Simulation summary

At the strained cells' levels (r²SCAN, without spin-orbit coupling) level, GeO [P212121] shows a CBM deformation potential E_def of 3.6 eV.

At the strained cells' levels (r²SCAN, without spin-orbit coupling) level, K3Sb [P63/mmc] shows a CBM deformation potential E_def of 0.6 eV.